Computed values

| Crystal | Space group | Case | Functional | Remark | Result |
|---|---|---|---|---|---|
| Sc4Pt2AuZn | R-3m, No. 166 | - | DFT (r2SCAN) | - | plasma energy ħω_p 4.48 eV; rms band velocity at the Fermi level 4.86 ×10⁵ m/s; figure of merit ρ_0λ 12.5 ×10⁻¹⁶ Ω m²; smallest intraband plasma frequency 4.11 eV; ω_p,max 4.65 eV; figure of merit ρλ along the optimal transport axis 11.7 ×10⁻¹⁶ Ω m² |
| FeAl(BO3)2 | R-3, No. 148 | - | r2SCAN+U | - | root-mean-square displacement of iron along the c axis at 298 K 0.060 Å; root mean square atomic displacement (Fe, ⊥ c, 298 K) 0.059 Å; root-mean-square displacement of aluminum along the c axis at 298 K 0.060 Å; root mean square atomic displacement (Al, ⊥ c, 298 K) 0.056 Å; root-mean-square displacement of boron along the c axis at 298 K 0.068 Å; root mean square atomic displacement (B, ⊥ c, 298 K) 0.057 Å |
| Sc2PbSnO6 | R-3 | - | PET-MAD-S 1.6 (machine-learned potential) | - | stiffness matrix element C44 47.14 GPa; Poisson's ratio (Hill) 0.310; longitudinal wave velocity of the polycrystalline aggregate 5.942 km s⁻¹; polycrystalline transverse sound velocity 3.115 km s⁻¹; Θ_D (elastic) 429.0 K |
| In2Ga2P3Sb | Amm2, No. 38 | - | PET-MAD-S 1.6 (machine-learned potential) | - | lowest q = 0 optical phonon frequency ν_opt (minus sign if imaginary) 41.67 cm-1 |
| Ti4CoCu3 | Pmm2, No. 25 | - | DFT (r2SCAN) | - | magnetization M 0.24 μB/atom |
| Co2Ni2Ir | C2/m | - | DFT (r2SCAN) | - | N(E_F) 0.81 per eV per atom |
| RbTlPb2I6 | R3, No. 146 | - | r2SCAN+rVV10 | - | shortest Pb–I distance 3.18 Å; shortest Tl–I distance 3.52 Å; shortest Rb–I distance 3.59 Å |
| MgHf2Rh4Zn | R-3m | - | DFT (r2SCAN) | - | K_0 185 GPa |
| Y3Rh4Zn | P4/mmm | - | DFT (r2SCAN) | - | hyperbolic window width 0.00 eV; avg. Im ε_inter for λ from 800 to 2500 nm 36 |
| Zn9O8F2 | P-4m2, No. 115 | - | DFT (r2SCAN) | - | calculated direct band gap 1.36 eV |
| FeNi6Ga | P4/mmm | - | DFT (r2SCAN) | - | magnetization M 0.80 μB/atom |
| Mg5SeS4 | I4/mmm, No. 139 | - | DFT (r2SCAN) | - | electric field gradient V_zz at Se 1.06 ×10²¹ V/m²; EFG asymmetry parameter η at the Se site 0.00 |
| Cs2SiTe2S | C2/m, No. 12 | - | r2SCAN+rVV10 | - | average atomic basin volume of cesium from Bader analysis 41.2 Å3; average atomic basin volume of silicon from Bader analysis 11.8 Å3; average atomic basin volume of tellurium from Bader analysis 56.2 Å3; average atomic basin volume of sulfur from Bader analysis 36.3 Å3 |
| LaCo2SnN | Cmcm, No. 63 | - | DFT (r2SCAN) | - | largest local spin moment inside an integration sphere 1.11 Bohr magnetons; energy by which the best altermagnetic configuration is favored over the best non-altermagnetic one -52 meV per magnetic atom |
| C7H5NSSe | P21/c | - | r2SCAN+rVV10 | - | avg. Bader charge (C) 0.05 e; avg. Bader charge (H) 0.16 e; avg. Bader charge (N) -1.34 e; avg. Bader charge (Se) -0.12 e; avg. Bader charge (S) 0.30 e |
| Rb2SeBr4 | I4/mmm | -1% biaxial strain in the (110) plane | SG4 | without LO-TO splitting | highest phonon wavenumber at q = 0 (without LO–TO splitting) 183 cm-1 |
| TaNb | Fd-3m, No. 227 | - | MACE-MPA-0 (machine-learned potential) | - | lowest q = 0 optical phonon frequency ν_opt (minus sign if imaginary) 114.9 cm-1 |
| crystalline OsTi on amorphous Al2O3 with 2 O/nm² between them | - | - | DFT (r2SCAN) | a learned potential made the glass | workfunction of the detached gate metal 4.515 eV; unrelaxed work of separation 3.333 J m-2 |
| strontium metavanadate | C2/m, No. 12 | Va_Sr defect | r2SCAN with HSE06 band edges | The perfect crystal gains by a distortion that a defect or a carrier set off in another calculation, so it is probably unstable at 0 K, and these numbers are for the undistorted form | number of unpaired electrons in the +4 charge state 0.00; number of unpaired electrons in the +3 charge state 1; number of unpaired electrons in the +2 charge state 0.00; number of unpaired electrons in the -2 charge state 0.00 |
| CaZn7O12 | Im-3 | - | vdW-DF | - | calculated energy band gap 0.00 eV |
| Ni2Al2Si | P-3m1, No. 164 | - | DFT (r2SCAN) | - | absorptive part of the interband relative permittivity at 3 eV 15; absorptive part of the interband relative permittivity at 5 eV 11 |
| wurtsalt ZnZrN2 | P3m1, No. 156 | Zr_Zn defect, assuming phase equilibrium with the bulk decomposition products | r2SCAN with HSE06 band edges | further charges may be stable | energy of formation for net charge +2 with the electron chemical potential at the VBM -2.37 eV |
| Ba12MgAu6 | Im-3, No. 204 | - | DFT (r2SCAN) | - | magnetization 0.011 T; spin polarization at the Fermi level 9 % |
| Sc4As3Se | Cmmm | - | DFT (r2SCAN) | - | calculated energy band gap 0.00 eV |
| Co(0001) in contact with ZrO2(001) (tetragonal zirconia structure) | - | - | r2SCAN+rVV10 | - | metal–substrate distance 1.60 Å |
| Hf3SiO8 | I-42m, No. 121 | Nb_Hf defect, 4d site at (0, 0.5, 0.25) | DD-RSH-CAM | further charges may be stable | transition level ε(+/0) measured from the VBM 4.22 eV; transition level ε(+/0) measured down from the CBM 3.29 eV; transition level ε(0/-) measured from the VBM 4.96 eV; transition level ε(0/-) measured down from the CBM 2.56 eV; transition level ε(-/3-) measured from the VBM 6.85 eV; transition level ε(-/3-) measured down from the CBM 0.66 eV |
| Zn2Si2As3P | C2 | - | DFT (r2SCAN) | - | calculated direct band gap 1.43 eV |
| PbFCl-type lead fluoride iodide | - | - | r2SCAN shifted to the HSE06 gap+SOC | - | refractive index for 589 nm light polarised normal to the c axis 2.76; n_c(589 nm) 2.33 |
| Cu4Al | P213 | +1% biaxial strain in the (001) plane | DFT (r2SCAN) | - | volumetric mass density 7.588 g/cm^3; mean distance to the closest neighbouring atom 2.449 Å; min. Al–1NN distance 2.362 Å; distance from aluminum to the furthest atom in its first coordination sphere 2.679 Å; strain along the (001) plane normal -1.228 % |
| Sc4As2BiSb | R-3m, No. 166 | 1/1 SL | DFT (PBEsol) | - | density of states N(E) averaged over approximately E_F ± 0.4 eV 0.273 states/eV per atom |
| Th2HfO6 | P-3m1, No. 164 | - | DFT (r2SCAN) | - | volumetric mass density 10.21 g/cm^3; energy above the convex hull of competing phases 101 meV per atom; cohesive energy 7.88 eV per atom |
| MgSc2In | P4/mmm | - | DFT (r2SCAN) | - | lowest q = 0 optical phonon frequency ν_opt (minus sign if imaginary) 135.5 cm-1 |